Simulation summary

Calculations on Ti₃SnO (titanium tin oxide) (space group Cmcm) with r2SCAN meta-GGA yield a unit cell volume of 296.2 Å³, a number of formula units Z of 4 and a volume per atom of 14.81 Å³. With PET-OMat-S (machine-learned potential), we obtain for ScNbMnFe intermetallic (space group F4̄3m) a unit cell volume (16 atoms) of 234.8 Å³. Calculations on CrNi₂Al intermetallic (space group P4₂/mmc) with DFT (PBEsol) yield a cell volume (Z = 4) of 187.1 Å³. With r2SCAN+rVV10, we obtain for ClGaTe (space group Pnnm) a cell volume of 344.0 Å³, a number of atoms in the cell of 12 and a volume per atom of 28.67 Å³.